Computed values

BaBNF2 in P321 by r²SCAN -> net moment 0.00 μB per formula unit
BiSn8Be7As16 in I-4 by r²SCAN -> net moment 0.00 μB per formula unit
Zn3TeO6 in Ia-3 by r²SCAN -> net moment 0.00 μB per formula unit
Mn2Rb3Cl9 in C2/c by r2SCAN+U+rVV10 -> net moment 0.00 μB per formula unit
PbCoZrLi in P4_2/mmc by GGA-PBEsol -> net moment 0.46 μB per formula unit
Cu2CdGeTe2S2 in C2 by r²SCAN -> net moment 0.00 μB per formula unit
Sb3O4F in P2/c by r2SCAN+rVV10 -> net moment 0.00 μB per formula unit
Co20Al3B6 in Fm-3m by r²SCAN -> net moment 23.08 μB per formula unit
GaMnSm in P4/nmm by MVS (remark: another spin order may be lower) -> net moment 9.73 μB per formula unit
GaMnIr2 in P4/mmm by mBEEF (remark: other calculations of this phase find no net moment) -> net moment 4.24 μB per formula unit
VNbO4 in Pmc2_1 by HSEsol (remark: another spin order may be lower) -> net moment 2.00 μB per formula unit
Zr5Pb3S in P63/mcm by r²SCAN -> net moment 0.00 μB per formula unit
Cs3Al2SbTe3 in C2 by HSE06+D3 -> net moment 0.00 μB per formula unit
MnMg3LiTe5 in C222_1 by GGA-PBE -> net moment 4.0 μB per formula unit
UCsH2Cl8 in P-1 by r2SCAN+rVV10 -> net moment 1.00 μB per formula unit
VHgLiO4 in Cmcm by r2SCAN+U -> net moment 0.00 μB per formula unit
GeIr2O7 in P21/c by r2SCAN+rVV10 -> net moment 0.00 μB per formula unit
NbTaCr2O8 in Imm2 by SCAN (remark: other calculations of this phase find no net moment) -> net moment 6.0 μB per formula unit
C10H12ClCuNO4 in P-1 by r2SCAN+rVV10 -> net moment 0.00 μB per formula unit
In3TlTe5 in R32 by r2SCAN+rVV10 -> net moment 0.00 μB per formula unit
SeS in C2 by r2SCAN+rVV10 -> net moment 0.00 μB per formula unit
ReTaSr2O6 in Fm-3m by GGA-PBEsol -> net moment 0.89 μB per formula unit
calcite-type ZnCO3 by HSE06 -> net moment 0.00 μB per formula unit
Ni3Co in I4/mmm by LDA -> net moment 3.38 μB per formula unit
NiCoMn6 in P-6m2 by v2-sregTM (remark: doubtful; another spin order may be lower) -> net moment 0.85 μB per formula unit
Rb2GeTe2S in C2/m by HSEsol -> net moment 0.00 μB per formula unit
Mg3TeO6 in R-3 by r²SCAN -> net moment 0.00 μB per formula unit
orthorhombic TiLaO3 in Pnma by r²SCAN -> net moment 0.00 μB per formula unit
GaCr3N in P-4m2 by r²SCAN -> net moment 0.00 μB per formula unit
BaSbO3 in Fm-3m by r2SCANh -> net moment 0.00 μB per formula unit
Ag3CuMg4Sb4 in I-4m2 by r²SCAN -> net moment 0.00 μB per formula unit
AuIn5Te8 in P-42m by r2SCAN+rVV10 -> net moment 0.00 μB per formula unit